| Compound | Symmetry | System | Theory | Result |
|---|---|---|---|---|
| GaAlBAs3 | P3m1 | at 2.5 GPa | DFT (PBEsol) | volume per atom 19 Å³ per atom |
| Al3Ag2 | Immm | - | DFT (r2SCAN) | stiffness matrix element C11 114 GPa; stiffness matrix element C12 80.4 GPa; stiffness matrix element C13 91.5 GPa; stiffness matrix element C22 153 GPa; stiffness matrix element C23 72.7 GPa; stiffness matrix element C33 154 GPa |
| CaBa6 | R-3m | - | DFT (r2SCAN) | volume per atom 62 Å³ per atom |
| Nb4O5(201) slab | P42/nmc | - | RPBE | RPBE adsorption energy of CO -2.527 eV |
| Hf2S | P63/mmc | +1.2% biaxial strain in the (10-10) plane | DFT (LDA) | ΔE vs. the undeformed cell 4.370 meV atom⁻¹; mean biaxial stress (tension positive) 3.154 GPa |
| Zn2Pd2MgBa | P-3m1 | - | DFT (PBEsol) | lowest optical phonon frequency at Γ (imaginary shown as negative) 61.86 cm^-1 |
| Ba4CrNb3O12 | Im-3m | - | r²SCAN+U | O 2p electron count per atom (filled states) 5.0; occupied O 2p band center relative to the Fermi level -5.27 eV |
| Pt3AgB | R-3m | - | DFT (r2SCAN) | electric field gradient (EFG) Vzz at silver nuclei 7.55 ×10²¹ V/m²; ηQ(Ag) 0.00; electric field gradient (EFG) Vzz at boron nuclei -0.41 ×10²¹ V/m²; ηQ(B) 0.00; B quadrupolar coupling magnitude 0.407 MHz |